Crystal & Symmetry & Method & Result \\
\hline
BiCdCaK$_2$Sb & I2$_1$2$_1$2$_1$ & DFT-PBEsol & unit cell volume 826.5 Å³; number of atoms in the cell 24 \\
CuAg$_2$ & I4/mmm & DFT (LDA) & unit cell volume (6 atoms) 86.39 Å³; volume per atom 14.40 Å³ \\
Ge9C & R3m & DFT (LDA) & unit cell volume (hexagonal axes, Z = 3) 604.0 Å³ \\
K2Au2SnTe4 & C222 & DFT-HSE06 & unit cell volume 605.6 Å³; number of atoms in the cell 18 \\